DFT results

| formula | symmetry | theory | result |
|---|---|---|---|
| In2W3O12 | Ia-3d, cubic | r2SCAN | shear modulus 23 GPa; Young's modulus of elasticity 58 GPa |
| FeAlW2O8 | P-1, triclinic | r²SCAN+U | shear modulus 102 GPa; Young's modulus of elasticity 266 GPa; Poisson's coefficient ν 0.30; mass density 7.69 g cm⁻³; bulk modulus 222 GPa; Ranganathan–Ostoja-Starzewski anisotropy index 0.36 |
| Ti3Ni4Sb4 | I-42m | r2SCAN | shear modulus 68.8 GPa; Young's modulus of elasticity 175 GPa; Poisson's coefficient ν 0.27; mass density 7.16 g cm⁻³; bulk modulus 125 GPa; Ranganathan–Ostoja-Starzewski anisotropy index 0.01 |
| Ti4PdBi2 | I4/mcm | r2SCAN | shear modulus 43.1 GPa; Young's modulus of elasticity 111 GPa; Poisson's coefficient ν 0.28; mass density 8.28 g cm⁻³; bulk modulus 82.1 GPa; Ranganathan–Ostoja-Starzewski anisotropy index 0.18 |
| MgIr2Ga | P4/mmm, tetragonal | r2SCAN | shear modulus 110 GPa; Young's modulus of elasticity 280 GPa; Poisson's coefficient ν 0.28; mass density 14.1 g cm⁻³; bulk modulus 208 GPa; Ranganathan–Ostoja-Starzewski anisotropy index 0.06 |
| K8MnGa4Al3O16(OH)4 | P1, triclinic | r2SCAN | shear modulus 19 GPa; Young's modulus of elasticity 50 GPa |
| Ta8Rh | I4/mmm | r2SCAN | shear modulus 67.8 GPa; Young's modulus of elasticity 184 GPa; Poisson's coefficient ν 0.36; mass density 16.4 g cm⁻³; bulk modulus 216 GPa; Ranganathan–Ostoja-Starzewski anisotropy index 0.08 |
| CrTi3Se6S2 | C2/m | r²SCAN+rVV10 | shear modulus 23 GPa; Young's modulus of elasticity 57 GPa |
| KIF4 | I4/mcm, tetragonal | r2SCAN | shear modulus 8 GPa; Young's modulus of elasticity 21 GPa |
| MnIr3 | Pm-3m, cubic | r2SCAN | shear modulus 163 GPa; Young's modulus of elasticity 411 GPa; Poisson's coefficient ν 0.26; mass density 18.8 g cm⁻³; bulk modulus 287 GPa; Ranganathan–Ostoja-Starzewski anisotropy index 0.44 |
| Mg6Zn2Ga | Immm, orthorhombic | r2SCAN | shear modulus 19.9 GPa; Young's modulus of elasticity 52.6 GPa; Poisson's coefficient ν 0.32; mass density 3.22 g cm⁻³; bulk modulus 48.6 GPa; Ranganathan–Ostoja-Starzewski anisotropy index 0.58 |
| CeAsS | Pnma, orthorhombic | r2SCAN | shear modulus 48 GPa; Young's modulus of elasticity 118 GPa |
| Ag2CdSiSe3S | Cm, monoclinic | r²SCAN+rVV10 | shear modulus 13.8 GPa; Young's modulus of elasticity 38.1 GPa; Poisson's coefficient ν 0.39; mass density 5.33 g cm⁻³; bulk modulus 55.0 GPa; Ranganathan–Ostoja-Starzewski anisotropy index 0.55 |
| Ba2CaMnO6 | C2/c, monoclinic | r²SCAN+U | shear modulus 56.0 GPa; Young's modulus of elasticity 144 GPa; Poisson's coefficient ν 0.29; mass density 5.39 g cm⁻³; bulk modulus 113 GPa; Ranganathan–Ostoja-Starzewski anisotropy index 0.37 |
| CaNiAs2 | Cmcm, orthorhombic | r2SCAN | shear modulus 31.0 GPa; Young's modulus of elasticity 82.9 GPa; Poisson's coefficient ν 0.34; mass density 5.52 g cm⁻³; bulk modulus 84.0 GPa; Ranganathan–Ostoja-Starzewski anisotropy index 0.55 |
| Ca5N2S2 | C2/m | r2SCAN | shear modulus 35.0 GPa; Young's modulus of elasticity 89.1 GPa; Poisson's coefficient ν 0.27; mass density 2.61 g cm⁻³; bulk modulus 63.7 GPa; Ranganathan–Ostoja-Starzewski anisotropy index 1.1 |